Pt₆Sn₂B in C2/m, monoclinic
functional: r2SCAN
intraband plasma frequency: 3.97 eV
r.m.s. Fermi speed: 5.98 ×10⁵ m/s
resistivity–mean free path product (ρλ): 19.7 ×10⁻¹⁶ Ω m²
smallest intraband plasma frequency: 3.07 eV
highest plasma frequency ωp in any direction: 5.23 eV
product of resistivity and electron mean free path along the most favourable axis: 12.7 ×10⁻¹⁶ Ω m²

Y₆ZnAl in I4/mmm, tetragonal
functional: r2SCAN
intraband plasma frequency: 1.83 eV
r.m.s. Fermi speed: 2.27 ×10⁵ m/s
resistivity–mean free path product (ρλ): 36.2 ×10⁻¹⁶ Ω m²
smallest intraband plasma frequency: 1.12 eV
highest plasma frequency ωp in any direction: 2.10 eV
product of resistivity and electron mean free path along the most favourable axis: 28.0 ×10⁻¹⁶ Ω m²

VCoPt2 in P4/mmm
functional: r2SCAN
intraband plasma frequency: 4.46 eV
r.m.s. Fermi speed: 3.90 ×10⁵ m/s
resistivity–mean free path product (ρλ): 10.6 ×10⁻¹⁶ Ω m²
smallest intraband plasma frequency: 4.14 eV
highest plasma frequency ωp in any direction: 4.61 eV
product of resistivity and electron mean free path along the most favourable axis: 10.3 ×10⁻¹⁶ Ω m²

Zr₃ZnIn in P2₁/m, monoclinic
functional: r2SCAN
intraband plasma frequency: 2.20 eV
r.m.s. Fermi speed: 2.70 ×10⁵ m/s
resistivity–mean free path product (ρλ): 30.0 ×10⁻¹⁶ Ω m²
smallest intraband plasma frequency: 1.74 eV
highest plasma frequency ωp in any direction: 2.52 eV
product of resistivity and electron mean free path along the most favourable axis: 23.0 ×10⁻¹⁶ Ω m²

La₂PtAl₃ in R3̄m, rhombohedral
functional: r2SCAN
intraband plasma frequency: 4.13 eV
r.m.s. Fermi speed: 5.45 ×10⁵ m/s
resistivity–mean free path product (ρλ): 16.8 ×10⁻¹⁶ Ω m²
smallest intraband plasma frequency: 3.96 eV
highest plasma frequency ωp in any direction: 4.44 eV
product of resistivity and electron mean free path along the most favourable axis: 14.7 ×10⁻¹⁶ Ω m²

Ag₂Zn₈Ga in C2/m, monoclinic
functional: r2SCAN
intraband plasma frequency: 8.47 eV
r.m.s. Fermi speed: 12.4 ×10⁵ m/s
resistivity–mean free path product (ρλ): 8.98 ×10⁻¹⁶ Ω m²
smallest intraband plasma frequency: 7.15 eV
highest plasma frequency ωp in any direction: 9.21 eV
product of resistivity and electron mean free path along the most favourable axis: 7.58 ×10⁻¹⁶ Ω m²

La2Ni4AgP3 in P-4m2
functional: r2SCAN
intraband plasma frequency: 3.27 eV
r.m.s. Fermi speed: 3.68 ×10⁵ m/s
resistivity–mean free path product (ρλ): 18.5 ×10⁻¹⁶ Ω m²
smallest intraband plasma frequency: 1.83 eV
highest plasma frequency ωp in any direction: 3.79 eV
product of resistivity and electron mean free path along the most favourable axis: 14.0 ×10⁻¹⁶ Ω m²

Y3HfGa12 in P4/mmm
functional: r2SCAN
intraband plasma frequency: 5.59 eV
r.m.s. Fermi speed: 8.22 ×10⁵ m/s
resistivity–mean free path product (ρλ): 14.3 ×10⁻¹⁶ Ω m²
smallest intraband plasma frequency: 5.18 eV
highest plasma frequency ωp in any direction: 5.78 eV
product of resistivity and electron mean free path along the most favourable axis: 13.3 ×10⁻¹⁶ Ω m²

Sc₆RhGa₅ in Cmmm, orthorhombic
functional: r2SCAN
intraband plasma frequency: 2.50 eV
r.m.s. Fermi speed: 3.31 ×10⁵ m/s
resistivity–mean free path product (ρλ): 29.5 ×10⁻¹⁶ Ω m²
smallest intraband plasma frequency: 2.25 eV
highest plasma frequency ωp in any direction: 2.67 eV
product of resistivity and electron mean free path along the most favourable axis: 25.8 ×10⁻¹⁶ Ω m²

V5W4Al in P4/mmm
functional: r2SCAN
intraband plasma frequency: 3.72 eV
r.m.s. Fermi speed: 3.54 ×10⁵ m/s
resistivity–mean free path product (ρλ): 14.4 ×10⁻¹⁶ Ω m²
smallest intraband plasma frequency: 1.52 eV
highest plasma frequency ωp in any direction: 4.42 eV
product of resistivity and electron mean free path along the most favourable axis: 10.4 ×10⁻¹⁶ Ω m²

La₃RhSn in Pnma, orthorhombic
functional: r2SCAN
intraband plasma frequency: 1.54 eV
r.m.s. Fermi speed: 2.01 ×10⁵ m/s
resistivity–mean free path product (ρλ): 44.5 ×10⁻¹⁶ Ω m²
smallest intraband plasma frequency: 1.00 eV
highest plasma frequency ωp in any direction: 1.79 eV
product of resistivity and electron mean free path along the most favourable axis: 33.5 ×10⁻¹⁶ Ω m²

SrPdAgZn in R3m
functional: r2SCAN
intraband plasma frequency: 5.49 eV
r.m.s. Fermi speed: 8.23 ×10⁵ m/s
resistivity–mean free path product (ρλ): 14.3 ×10⁻¹⁶ Ω m²
smallest intraband plasma frequency: 3.63 eV
highest plasma frequency ωp in any direction: 6.21 eV
product of resistivity and electron mean free path along the most favourable axis: 11.8 ×10⁻¹⁶ Ω m²

PtIn₄Ga in I4₁/amd, tetragonal
functional: r2SCAN
intraband plasma frequency: 6.02 eV
r.m.s. Fermi speed: 10.1 ×10⁵ m/s
resistivity–mean free path product (ρλ): 14.6 ×10⁻¹⁶ Ω m²

ordered MoTe₀.₅Se₁.₅ in Pm, monoclinic
functional: r2SCAN+rVV10
intraband plasma frequency: 0.75 eV
r.m.s. Fermi speed: 2.05 ×10⁵ m/s
resistivity–mean free path product (ρλ): 195 ×10⁻¹⁶ Ω m²
smallest intraband plasma frequency: 0.50 eV
highest plasma frequency ωp in any direction: 0.91 eV
product of resistivity and electron mean free path along the most favourable axis: 129 ×10⁻¹⁶ Ω m²

Dy6FeSb2 in P-62m
functional: r2SCAN+rVV10
intraband plasma frequency: 2.04 eV
r.m.s. Fermi speed: 2.38 ×10⁵ m/s
resistivity–mean free path product (ρλ): 30.6 ×10⁻¹⁶ Ω m²
smallest intraband plasma frequency: 1.89 eV
highest plasma frequency ωp in any direction: 2.31 eV
product of resistivity and electron mean free path along the most favourable axis: 23.7 ×10⁻¹⁶ Ω m²

Mg16Zn12Sn in Cm
functional: r2SCAN
intraband plasma frequency: 3.84 eV
r.m.s. Fermi speed: 5.65 ×10⁵ m/s
resistivity–mean free path product (ρλ): 20.6 ×10⁻¹⁶ Ω m²
smallest intraband plasma frequency: 3.40 eV
highest plasma frequency ωp in any direction: 4.16 eV
product of resistivity and electron mean free path along the most favourable axis: 18.4 ×10⁻¹⁶ Ω m²

Ni₄BP in P4/mmm, tetragonal
functional: r2SCAN
intraband plasma frequency: 5.63 eV
r.m.s. Fermi speed: 5.06 ×10⁵ m/s
resistivity–mean free path product (ρλ): 8.95 ×10⁻¹⁶ Ω m²
smallest intraband plasma frequency: 5.18 eV
highest plasma frequency ωp in any direction: 6.44 eV
product of resistivity and electron mean free path along the most favourable axis: 6.59 ×10⁻¹⁶ Ω m²

Gd4Zn3Si5 in Pmm2
functional: r2SCAN
intraband plasma frequency: 2.69 eV
r.m.s. Fermi speed: 4.56 ×10⁵ m/s
resistivity–mean free path product (ρλ): 34.4 ×10⁻¹⁶ Ω m²
smallest intraband plasma frequency: 2.45 eV
highest plasma frequency ωp in any direction: 2.90 eV
product of resistivity and electron mean free path along the most favourable axis: 31.2 ×10⁻¹⁶ Ω m²

Y3PtZn3Si2 in P-62m
functional: r2SCAN
intraband plasma frequency: 2.78 eV
r.m.s. Fermi speed: 3.57 ×10⁵ m/s
resistivity–mean free path product (ρλ): 25.9 ×10⁻¹⁶ Ω m²
smallest intraband plasma frequency: 2.72 eV
highest plasma frequency ωp in any direction: 2.90 eV
product of resistivity and electron mean free path along the most favourable axis: 25.8 ×10⁻¹⁶ Ω m²

Y₂Au₄Al₃ in Cmce, orthorhombic
functional: r2SCAN
intraband plasma frequency: 3.15 eV
r.m.s. Fermi speed: 4.60 ×10⁵ m/s
resistivity–mean free path product (ρλ): 24.8 ×10⁻¹⁶ Ω m²
smallest intraband plasma frequency: 2.20 eV
highest plasma frequency ωp in any direction: 4.18 eV
product of resistivity and electron mean free path along the most favourable axis: 15.4 ×10⁻¹⁶ Ω m²

HfNb3Cr8 in P3m1
functional: r2SCAN
intraband plasma frequency: 2.61 eV
r.m.s. Fermi speed: 2.48 ×10⁵ m/s
resistivity–mean free path product (ρλ): 19.9 ×10⁻¹⁶ Ω m²
smallest intraband plasma frequency: 1.86 eV
highest plasma frequency ωp in any direction: 2.91 eV
product of resistivity and electron mean free path along the most favourable axis: 16.7 ×10⁻¹⁶ Ω m²

Ca₅Ag₂In in I4/mcm, tetragonal
functional: r2SCAN
intraband plasma frequency: 2.53 eV
r.m.s. Fermi speed: 3.52 ×10⁵ m/s
resistivity–mean free path product (ρλ): 29.2 ×10⁻¹⁶ Ω m²
smallest intraband plasma frequency: 2.48 eV
highest plasma frequency ωp in any direction: 2.61 eV
product of resistivity and electron mean free path along the most favourable axis: 29.0 ×10⁻¹⁶ Ω m²

ZrNi₄B₄ in P4₂/nmc, tetragonal
functional: r2SCAN
intraband plasma frequency: 4.00 eV
r.m.s. Fermi speed: 3.46 ×10⁵ m/s
resistivity–mean free path product (ρλ): 11.7 ×10⁻¹⁶ Ω m²
smallest intraband plasma frequency: 3.55 eV
highest plasma frequency ωp in any direction: 4.21 eV
product of resistivity and electron mean free path along the most favourable axis: 10.9 ×10⁻¹⁶ Ω m²

Sr₂CaRh₄Sb₃ in P4̄m2, tetragonal
functional: r2SCAN
intraband plasma frequency: 2.64 eV
r.m.s. Fermi speed: 2.96 ×10⁵ m/s
resistivity–mean free path product (ρλ): 24.6 ×10⁻¹⁶ Ω m²
smallest intraband plasma frequency: 2.46 eV
highest plasma frequency ωp in any direction: 2.73 eV
product of resistivity and electron mean free path along the most favourable axis: 23.3 ×10⁻¹⁶ Ω m²

Ba2InGa2As4 in C2/m
functional: r2SCAN+rVV10
intraband plasma frequency: 2.62 eV
r.m.s. Fermi speed: 5.30 ×10⁵ m/s
resistivity–mean free path product (ρλ): 39.9 ×10⁻¹⁶ Ω m²
smallest intraband plasma frequency: 1.47 eV
highest plasma frequency ωp in any direction: 3.72 eV
product of resistivity and electron mean free path along the most favourable axis: 21.1 ×10⁻¹⁶ Ω m²

Sc₂CoPd in Fm3̄m, cubic
functional: r2SCAN
intraband plasma frequency: 4.27 eV
r.m.s. Fermi speed: 5.17 ×10⁵ m/s
resistivity–mean free path product (ρλ): 14.6 ×10⁻¹⁶ Ω m²

LaPt2Zn5 in Immm
functional: r2SCAN
intraband plasma frequency: 5.11 eV
r.m.s. Fermi speed: 6.57 ×10⁵ m/s
resistivity–mean free path product (ρλ): 13.2 ×10⁻¹⁶ Ω m²
smallest intraband plasma frequency: 4.16 eV
highest plasma frequency ωp in any direction: 5.78 eV
product of resistivity and electron mean free path along the most favourable axis: 10.4 ×10⁻¹⁶ Ω m²

Ba₃In₄Al₂ in C2/m, monoclinic
functional: r2SCAN
intraband plasma frequency: 2.86 eV
r.m.s. Fermi speed: 4.44 ×10⁵ m/s
resistivity–mean free path product (ρλ): 29.9 ×10⁻¹⁶ Ω m²
smallest intraband plasma frequency: 1.62 eV
highest plasma frequency ωp in any direction: 3.40 eV
product of resistivity and electron mean free path along the most favourable axis: 21.3 ×10⁻¹⁶ Ω m²

TiRhSi in P-62m
functional: r2SCAN
intraband plasma frequency: 2.43 eV
r.m.s. Fermi speed: 2.06 ×10⁵ m/s
resistivity–mean free path product (ρλ): 18.7 ×10⁻¹⁶ Ω m²
smallest intraband plasma frequency: 1.85 eV
highest plasma frequency ωp in any direction: 3.31 eV
product of resistivity and electron mean free path along the most favourable axis: 11.2 ×10⁻¹⁶ Ω m²

cubic PdS₂
functional: r2SCAN
intraband plasma frequency: 4.70 eV
r.m.s. Fermi speed: 5.02 ×10⁵ m/s
resistivity–mean free path product (ρλ): 12.3 ×10⁻¹⁶ Ω m²

CoRh₂Se₂ in Ibam, orthorhombic
functional: r2SCAN
intraband plasma frequency: 2.36 eV
r.m.s. Fermi speed: 2.76 ×10⁵ m/s
resistivity–mean free path product (ρλ): 26.7 ×10⁻¹⁶ Ω m²
smallest intraband plasma frequency: 1.66 eV
highest plasma frequency ωp in any direction: 2.70 eV
product of resistivity and electron mean free path along the most favourable axis: 21.0 ×10⁻¹⁶ Ω m²

Y2Ag5Zn5 in Pmmm
functional: r2SCAN
intraband plasma frequency: 5.13 eV
r.m.s. Fermi speed: 6.27 ×10⁵ m/s
resistivity–mean free path product (ρλ): 12.9 ×10⁻¹⁶ Ω m²
smallest intraband plasma frequency: 4.70 eV
highest plasma frequency ωp in any direction: 5.89 eV
product of resistivity and electron mean free path along the most favourable axis: 10.5 ×10⁻¹⁶ Ω m²